First-principles data

Within r2SCAN+U+rVV10, Cl6 In2 Mn1 Tl2 (C2/m) is found to have an energy offset ΔE to the next same-spin valence band of 0.00 eV.
Within r2SCAN, Ba1 In6 Mg1 (P4/mmm) is found to have an orbital-resolved DOS at EF for Ba 5d (eV⁻¹ per Ba atom) of 0.30, an orbital-resolved DOS at EF for In 5s (eV⁻¹ per In atom) of 0.062 and an orbital-resolved DOS at EF for In 5p (eV⁻¹ per In atom) of 0.26.